DFT results

Compound, Symmetry, Case, Method, HSE06-D4 Ead of F [eV]
SrSc2O4, Cmcm, (001) surface, the study of adsorption in HSE06+D4 (starting from r2SCAN's structures), -0.045